## GaVMn2 (Fm-3m, No. 225)
r2SCAN results
total magnetic moment per atom: 1.11 Bohr magnetons per atom
measured: saturation moment per atom 0.415 μB (L2_1)

## HfRb2O3 (C2/m, No. 12)
r2SCAN results
theoretical minimum vertical gap between the valence and conduction bands: 4.06 eV

## SbNbS4 (I-4)
PBEsol results
lowest zone-center optical phonon frequency (negative if imaginary): -40.48 cm-1

## Rb6Te2O3F2 (R3m, No. 160)
r2SCAN with independent particles and HSE06's gap results
IPA optical dielectric constant: 3.19
νd: 9.1
polarization anisotropy of the absorption onset: 0.00 eV
photovoltaic efficiency limit for an absorber thickness of 500 nm: 2.7 %
α at λ = 589 nm: 0.00 per μm